Calculations on cubic LiTiPtIn (space group F-43m) (temperature: 600, bands: hse06, carriers: holes, doping: 19) with AMSET without the carriers' screening of phonons (r2SCAN's bands fitted to HSE06's, with spin-orbit coupling) yield a μp at 600 K from AMSET of 14 cm²/Vs, an AMSET-calculated p-type mobility at 600 K along the axis with the second-highest mobility of 14 cm²/Vs, a fraction of hole scattering due to polar phonons in the pure crystal at 600 K of 88 %, a Fröhlich scattering rate for holes in the pristine material at 600 K of 77.1 per ps, a μp from AMSET at 600 K and 10¹⁹ holes/cm³ of 13 cm²/Vs and an electrical conductivity σ computed with AMSET for 10¹⁹ cm⁻³ hole doping at 600 K of 21 S/cm.
With AMSET without the carriers' screening of phonons (r2SCAN's bands fitted to HSE06's, without spin-orbit coupling), we obtain for trigonal Mg₂Ga₂Te₂S₃ (space group P-3m1) (temperature: 600, bands: hse06, carriers: holes, doping: 19) a μp at 600 K from AMSET of 11 cm²/Vs, an AMSET-calculated p-type mobility at 600 K along the axis with the second-highest mobility of 16 cm²/Vs, a fraction of hole scattering due to polar phonons in the pure crystal at 600 K of 95 %, a Fröhlich scattering rate for holes in the pristine material at 600 K of 211.3 per ps, a μp from AMSET at 600 K and 10¹⁹ holes/cm³ of 10 cm²/Vs and an electrical conductivity σ computed with AMSET for 10¹⁹ cm⁻³ hole doping at 600 K of 15 S/cm.
Calculations on monoclinic Al₂Te₃ (space group Cc) with AMSET without the carriers' screening of phonons (r2SCAN's bands fitted to HSE06's, with spin-orbit coupling) yield a μp at 600 K from AMSET of 10 cm²/Vs, an AMSET power factor S²σ at optimal hole doping at 600 K of 5.0 μW/(cm K²), a thermoelectric power from AMSET for 10¹⁹ holes/cm³ at 600 K of 401 μV/K, a figure of merit zT at 600 K and optimal hole doping, using an assumed value of κl of 0.26, an AMSET-calculated p-type mobility at 600 K along the axis with the second-highest mobility of 6 cm²/Vs and a Fröhlich scattering rate for holes in the pristine material at 600 K of 168.7 per ps.
With AMSET without the carriers' screening of phonons (r2SCAN's bands fitted to HSE06's, with spin-orbit coupling), we obtain for Na2MgSn (space group P63/mmc) (temperature: 600, bands: hse06, carriers: holes, doping: 19) a μp at 600 K from AMSET of 76 cm²/Vs, an AMSET-calculated p-type mobility at 600 K along the axis with the second-highest mobility of 114 cm²/Vs, a fraction of hole scattering due to polar phonons in the pure crystal at 600 K of 91 %, a Fröhlich scattering rate for holes in the pristine material at 600 K of 56.3 per ps, a μp from AMSET at 600 K and 10¹⁹ holes/cm³ of 66 cm²/Vs and an electrical conductivity σ computed with AMSET for 10¹⁹ cm⁻³ hole doping at 600 K of 243 S/cm.